1. B2 NiAl (Pm-3m, No. 221): r²SCAN+rVV10 volume of the unit cell (Z = 1) 23.31 Å³
2. BaZrN2 (P4/nmm, No. 129): DFT (r2SCAN) cell volume V (8 atoms) 146.2 Å³
3. InGaSe2 (C2/m): rev-vdW-DF2 volume of the unit cell 882.4 Å³, number of atoms in the cell 32, volume per atom 27.58 Å³
4. fergusonite LuNbO4 (C2/c): SevenNet-l3i5+D3(BJ) (machine-learned potential) cell volume 284.9 Å³, number of formula units Z 4, volume per atom 11.87 Å³
5. RuGe2 (I4/mcm): DFT (PBEsol) unit cell volume 183.6 Å³, number of atoms in the cell 12
6. ordered Hf0.5Ti0.5Si2 (F222, No. 22): DFT (PBE) cell volume 366.2 Å³, number of atoms in the cell 24
7. Tb6Ni2Pb (Immm, No. 71): DFT (r2SCAN) cell volume V 933.1 Å³, number of formula units Z 4
8. SnPtO4 (P2/m): WC unit cell volume 69.36 Å³, number of atoms in the cell 6, volume per atom 11.56 Å³